First-principles data

Within SevenNet-l3i5+D3(BJ) (machine-learned potential), Be4ZnS5 (space group R3m) is found to have a formation energy per atom of -1.07 eV per atom.

Al on Sc's site in ScAl3N4 (space group Cm) was studied in DD-RSH-CAM, where its (+1/0) charge transition level above the VBM equals 0.73 eV and its donor ionization energy (+1/0) equals 4.91 eV.

CoC6O2N6H8 (space group C2/m) was studied in r2SCAN+rVV10, where its opposite-spin valence band edge below the VBM equals 0.95 eV and its fully spin-polarised energy range at the bottom of the conduction band equals 2.40 eV.

Within HSE06 hybrid DFT, CsCu2CoBr8 (space group P-1) is found to have a calculated energy gap for one spin direction of 3.32 eV.

Within r2SCAN+U, TlU(AsO4)2 (space group P-3m1) is found to have an average volume per atom of 18.3 Å³ per atom.

Within r2SCAN+rVV10, B34O9S28 (space group R3) is found to have a formation energy per atom of -0.90 eV per atom.

Within r2SCAN+rVV10, FrGdPo2 (space group R-3m) is found to have a formation energy per atom of -1.34 eV per atom.

NiB4 (space group Cm) was studied in r2SCAN meta-GGA, where its 450 nm reflectance equals 35 %, its 550 nm reflectance equals 35 %, its 633 nm reflectance equals 35 % and its 650 nm reflectance equals 36 %.

Rb4AuBr2Cl (space group P2/m) was studied in GGA-PBEsol (remark: doubtful), where its average electron effective mass equals 0.61 m₀.

the CrZn5(010) surface (space group Cmmm) was studied in r2SCAN meta-GGA, where its specific surface energy equals 1.16 J m-2.

SrCaMnRuO6 (space group P21) was studied in r2SCAN+U, where its bare plasma frequency ωpl equals 1.80 eV, its Fermi velocity vF (rms) equals 3.86 ×10⁵ m/s, its product of resistivity and mean free path equals 62.7 ×10⁻¹⁶ Ω m², its ħω_p,min equals 1.41 eV, its Drude plasma energy (maximum over directions) equals 1.97 eV and its best-axis ρλ equals 51.1 ×10⁻¹⁶ Ω m².

Tc2GaAlSi2 (space group C2) was studied in HSEsol, where its total (electronic + ionic) dielectric constant equals 51.0.

Within GW (G0W0@r2SCAN), CsAsF4 (cesium tetrafluoroarsenite) (space group P21) is found to have a calculated lowest direct bandgap of 8.69 eV, a renormalisation factor Z at the valence-band maximum of 0.82, a quasiparticle residue at the bottom of the conduction band of 0.86, a calculated band gap with SOC of 8.66 eV and a calculated minimum direct band gap with spin-orbit coupling of 8.67 eV.

Within r2SCAN meta-GGA, Ca2GeO4 (dicalcium germanate) (space group Fddd) is found to have an energy separation between the two highest valence bands of 0.12 eV.

Within HSE06 hybrid DFT, ZnHfO3 (space group R-3c) is found to have a calculated direct band gap of 5.301 eV and a directional harmonic mean hole mass ⟨1/mh*⟩⁻¹ of 1.315 m₀.

Within r2SCAN meta-GGA, Co5IrNi3 (space group P31m) is found to have a density of electronic states g(E) within roughly 0.2 eV on either side of the Fermi level of 0.857 states/eV per atom, a degree of spin polarisation around EF of -64.00 % and a largest atomic spin magnetic moment of 1.957 Bohr magnetons.

Within r2SCAN meta-GGA, Pt3Sb (space group I4/mmm) is found to have an interband contribution to ε2 at 3 eV of 20 and an interband contribution to ε2 at 5 eV of 8.5.

Within r2SCAN+U+rVV10, BaMnCl6 (space group C2/c) is found to have an average Ba Bader charge of 1.63 e, an average Mn Bader charge of 1.66 e and an average Cl Bader charge of -0.55 e.

CsAuSiP2 (space group Cmme) was studied in r2SCAN meta-GGA, where its magnetic moment per atom equals 0.00 μ_B/atom.

Within r2SCAN meta-GGA, Mo2Al8Si (space group C2/m) is found to have an average volume of molybdenum atoms by Bader partitioning of 27.4 Å^3, an average volume of aluminum atoms by Bader partitioning of 12.7 Å^3 and an average volume of silicon atoms by Bader partitioning of 19.5 Å^3.

Within optB86b-vdW+U, CaNi4O8 (space group R-3m) ((0001)-plane biaxial strain: +0.5%) is found to have a largest atomic spin magnetic moment of 1.782 Bohr magnetons.

Within HSE06 with spin–orbit coupling, GeP2Se6 (space group R3) is found to have an intrinsic Saa(600 K) of -512 μV K⁻¹, an intrinsic Saa(900 K) of -319 μV K⁻¹, a c-axis Seebeck coefficient αc (undoped, T = 600 K) of -790 μV K⁻¹ and a c-axis Seebeck coefficient αc (undoped, T = 900 K) of -540 μV K⁻¹.

Within HSE06 hybrid DFT, the point defect Ge_Hf in amorphous La2Hf2O7 (remark: this method missed its lab check; a learned potential made the glass) is found to have a spread (1σ) across sites of the vertical defect level above Ev for charge +1 to 0 of 0.32 eV, a spread (1σ) across sites of the vertical defect level above Ev for charge -1 to 0 of 0.44 eV, a spread (1σ) across sites of the vertical defect level above Ev for charge -1 to -2 of 0.35 eV and a spread (1σ) across sites of the vertical defect level above Ev for charge -2 to -1 of 0.25 eV.

ZrFeNiSi2 (space group I-4m2) was studied in r2SCAN meta-GGA, where its 450 nm reflectance equals 43 %, its 550 nm reflectance equals 46 %, its 633 nm reflectance equals 48 % and its 650 nm reflectance equals 48 %.